First-principles data

We ran r²SCAN+rVV10 on AgCuIn₂Te₄ in I-42m, no. 121 and found that its incompressibility is 49 GPa.

When electrons as charge carriers in HgP₂ in R3m, no. 160 is calculated with HSE06+SOC, the maximum PF/τ at 300 K is 28 ×10¹⁰ W/(m K² s), the maximum PF/τ at 600 K is 78 ×10¹⁰ W/(m K² s) and the maximum PF/τ at 900 K is 130 ×10¹⁰ W/(m K² s).

We ran DFT-PBEsol on ordered Mg₀.₅Zn₁.₅CoSn₀.₅Si₀.₅ in P3m1, no. 156 (1 + 1 superlattice) and found that its volume per atom is 14.7 Å^3/atom.

When a chemically disordered alloy of SrW₀.₁Mo₀.₉O₄ in I4₁/a, no. 88 is calculated with DFT-r2SCAN, the mixing enthalpy is 0.0 meV/atom, the solid-solution interaction parameter W is 0.002 eV per shared site, the mass density is 4.85 g/cc and the volume expansion relative to Vegard's rule is 0.0 %.

When Na₂Li₂NpO₄ in C2/m, no. 12 is calculated with DFT-r2SCAN, the cohesive energy per atom is 4.74 eV per atom, the mass density is 5.01 g/cc and the SOC-corrected formation energy is -2.405 eV per atom.

When a Zn_Li center in Li₄UO₅ in I4/m, no. 87 (in the growth that favours it most) is calculated with r²SCAN with HSE06 band edges (remark: further charges may be stable), the formation energy with the Fermi level at midgap is -0.20 eV.

When ordered In₀.₃₇₅Ga₀.₅Al₀.₁₂₅As in Pm, no. 6 (+2% biaxial strain in the (010) plane) is calculated with PET-OMat-S (machine-learned potential), the strain energy per atom is 7.261 meV/atom and the direction-averaged in-plane stress σip (positive for tension) is 2.189 GPa.

When p-type conduction in MgS in R3m, no. 160 is calculated with r²SCAN+SOC, the S (900 K, doping 1e+18 cm⁻³) is 827 μV K⁻¹, the S (900 K, doping 1e+19 cm⁻³) is 629 μV K⁻¹, the S (900 K, doping 1e+20 cm⁻³) is 432 μV K⁻¹ and the S (900 K, doping 1e+21 cm⁻³) is 244 μV K⁻¹.